First-principles data

## triclinic SbI3Br2Cl6 in P-1
r2SCAN+rVV10 results
electron density-of-states effective mass: 3.9 m₀
effective conduction band density of states (300 K): 1.9e+20 per cm³
energy offset of the second conduction band from the first: 0.53 eV
effective hole mass: 3.0 m₀
valence band DOS mass: 5.5 m₀
valence-band effective DOS at room temperature: 3.3e+20 per cm³